Calculated properties

Y5TeSe4 (C2/m, #12) by r²SCAN+rVV10 => unit cell volume 493.0 Å³, number of atoms in the cell 20, volume per atom 24.65 Å³
Zr2Pt3 (Cmcm) by SOGGA => unit cell volume 346.9 Å³, number of atoms in the cell 20
MnFePtPd (P4mm) by DFT-PBEsol => unit cell volume 55.77 Å³, number of formula units Z 1
senarmontite (antimony(III) oxide) by DFT (r2SCAN) => unit cell volume 1442 Å³, number of formula units Z 16